Calculated properties

Within r²SCAN, Rh2PdSb (P4/mmm) is found to have a hull distance of 81 meV per atom, a cohesive energy of 4.65 eV/atom, a density of states at the Fermi level of 0.81 per eV per atom, a Sommerfeld parameter γ from the bare DOS at E_F of 7.64 mJ/(mol K²), a ρ of 11.67 g/cm^3 and a SOC-corrected formation energy of -0.259 eV/atom.

Ti3Si (P42/n) was studied in r²SCAN, where its hull distance equals 8 meV per atom, its cohesive energy equals 5.21 eV/atom, its density of states at the Fermi level equals 0.69 per eV per atom, its Sommerfeld parameter γ from the bare DOS at E_F equals 6.56 mJ/(mol K²) and its ρ equals 4.35 g/cm^3.

Within r²SCAN, FeNiIr2 (I-4m2) is found to have a hull distance of 52 meV per atom, a cohesive energy of 5.96 eV/atom, a density of states at the Fermi level of 0.76 per eV per atom, a Sommerfeld parameter γ from the bare DOS at E_F of 7.12 mJ/(mol K²), a ρ of 16.08 g/cm^3 and a SOC-corrected formation energy of -0.078 eV/atom.

TaRuP (Pnma) was studied in PBEsol+DMFT, where its γ equals 1.653 mJ/(mol K²).